First-principles data

Within DFT (PBEsol), AlBSb₂ (Pmn2₁) is found to have a volume of the conventional unit cell (8 atoms) of 184.5 Å³ and a volume per atom of 23.06 Å³.
Rb₂SeI₆ (Fm-3m) was studied in HSEsol, where its unit cell volume equals 1433 Å³, its number of formula units Z equals 4 and its volume per atom equals 39.81 Å³.
Ca₂₄FeRu₅O₃₆ (P-3) was studied in r2SCAN meta-GGA, where its volume of the conventional unit cell (66 atoms) equals 836.9 Å³.
Within mBEEF, ZrO2 (P42/nmc) is found to have a unit cell volume (Z = 2) of 68.55 Å³.
Within r2SCAN meta-GGA, AgHg2InTeSe3 (Cm) is found to have a cell volume V of 483.6 Å³ and a number of atoms in the cell of 16.
Ti₂Ta₃C₃Br (P-3m1) was studied in r2SCAN+rVV10, where its cell volume V (Z = 2) equals 247.1 Å³.
Within MACE-MPA-0 (machine-learned potential), SrInGaO4 (Imma) is found to have a unit-cell volume (28 atoms) of 402.7 Å³.
Within HSEsol, Zn₂Sn₂As₃N (C2) is found to have a volume of the conventional unit cell (Z = 2) of 337.8 Å³.
NaBa₄Al₂B₈O₁₈Br₃ (P4₂nm) was studied in r2SCAN0, where its cell volume V (Z = 2) equals 1014 Å³.
MoReS2Se2 (P3m1) was studied in vdW-DF-C09, where its unit cell volume equals 110.9 Å³ and its number of atoms in the cell equals 6.
MgTcO3 (R3c) was studied in HSE06 hybrid DFT, where its unit-cell volume (hexagonal axes) equals 314.7 Å³, its number of formula units Z equals 6 and its volume per atom equals 10.49 Å³.
Within vdW-DF-cx, Mn7SiO12 (I41/acd) is found to have a unit cell volume of 1651 Å³ and a number of atoms in the cell of 160.
Na₂AgCoCl₆ (P-3m1) was studied in r2SCAN meta-GGA, where its unit cell volume (10 atoms) equals 256.7 Å³.
Co₈Si₃Ge (Pm) was studied in DFT (PBEsol), where its cell volume V (12 atoms) equals 125.5 Å³.
LaTlSe₂ (R-3m) was studied in SevenNet-l3i5 (machine-learned potential), where its volume of the conventional unit cell (hexagonal axes) equals 393.1 Å³ and its number of formula units Z equals 3.
Within PET-OMAD-S (machine-learned potential), cuprite-type argentous oxide is found to have a unit-cell volume of 104.5 Å³ and a number of formula units Z of 2.
Within r2SCAN meta-GGA, CsV₃Bi₄Se (P6/mmm) is found to have a unit cell volume (Z = 1) of 268.0 Å³.
SbSeBr (P3m1) was studied in rVV10, where its unit-cell volume (Z = 1) equals 91.63 Å³ and its volume per atom equals 30.54 Å³.
tin (Pm-3m) was studied in MACE-MPA-0 (machine-learned potential), where its unit cell volume (1 atom) equals 29.20 Å³.
Within DFT-LDA, iron(III) oxybromide (P2/c) is found to have a volume of the conventional unit cell (Z = 2) of 96.25 Å³.
Zn₃₂O₁₆TeSe₁₅ (I-4) was studied in r2SCANh, where its unit-cell volume equals 2111 Å³, its number of atoms in the cell equals 128 and its volume per atom equals 16.49 Å³.
Within r2SCAN+U+rVV10, TlAgMnBr4 (P21/m) is found to have a cell volume (14 atoms) of 414.3 Å³.
Within r2SCAN meta-GGA, KYNi₄Ge₄ (P4/mmm) is found to have a unit-cell volume (10 atoms) of 173.0 Å³.
Within r2SCAN meta-GGA, Zr₆Sn₁₆TaTcO₄₈ (P-31m) is found to have a cell volume of 871.2 Å³, a number of formula units Z of 1 and a volume per atom of 12.10 Å³.